Simulation summary

With PBEsol, we obtain for HgZnO2 in C222, No. 21 a cell volume (24 atoms) of 342.2 Å³ and a volume per atom of 14.26 Å³.
Calculations on HfZrTaSe6 in Cm, No. 8 with rVV10 yield a volume of the conventional unit cell of 445.1 Å³ and a number of atoms in the cell of 18.
Calculations on TiSi5C6 in P3m1, No. 156 with PET-OMAD-S (machine-learned potential) yield a volume of the unit cell (12 atoms) of 129.3 Å³ and a volume per atom of 10.77 Å³.
With r2SCAN, we obtain for Pd3Hg2O2 in R-3m, No. 166 a unit cell volume (hexagonal axes, Z = 3) of 374.4 Å³.
Calculations on CuNiRhO4 in Imma, No. 74 with r2SCAN+U yield a cell volume (Z = 4) of 296.2 Å³ and a volume per atom of 10.58 Å³.
With r2SCAN, we obtain for K2MgH4 in I4/mmm, No. 139 a cell volume V (Z = 2) of 216.7 Å³ and a volume per atom of 15.48 Å³.
Calculations on ScZrNi2 in Fm-3m, No. 225 with AM05 yield a unit cell volume of 249.3 Å³ and a number of formula units Z of 4.
Calculations on greenockite (cadmium sulphide) with PBEsol yield a unit cell volume of 98.82 Å³, a number of atoms in the cell of 4 and a volume per atom of 24.71 Å³.